DFT results

[r²SCAN+rVV10] C10H12Cl4MnN2 in #2: hole mass mh at 17 degrees from [1−1−1] = 22 mₑ